Calculated properties

[r2SCAN meta-GGA] SrCdF4 in Cmc21: highest zone-center phonon frequency of the computed cell = 472.5 cm-1
[MACE-MPA-0 (machine-learned potential)] rubidium lithium oxide (Rb7LiO4) in P-43m, cubic: highest zone-center phonon frequency of the computed cell = 279.0 cm-1
[MACE-MPA-0 (machine-learned potential)] C1 O1 Zr2 in P4/mmm, tetragonal: highest zone-center phonon frequency of the computed cell = 457.5 cm-1
[PET-MAD-S 1.6+D3(BJ) (machine-learned potential)] C2 Cd1 N2 Se2 in P21/c, monoclinic: highest zone-center phonon frequency of the computed cell = 2159 cm-1
[optPBE-vdW] H2AsPZrO6 in P3: highest zone-center phonon frequency of the computed cell = 2474 cm-1
[SevenNet-l3i5 (machine-learned potential)] cobalt aluminum silicide (CoAlSi) in P4/nmm, tetragonal: highest zone-center phonon frequency of the computed cell = 381.4 cm-1
[PET-MAD-S 1.6 (machine-learned potential)] intermetallic LaHfGa2 in Cmmm, orthorhombic: highest zone-center phonon frequency of the computed cell = 188.4 cm-1
[r2SCAN meta-GGA] barium strontium calcium oxide (BaSr2Ca2O5) in C2/m, monoclinic: highest zone-center phonon frequency of the computed cell = 449.5 cm-1, energy relative to the composition-weighted average of BaSr4O5 and BaCa4O5 in their C2/m forms = 14.88 meV/atom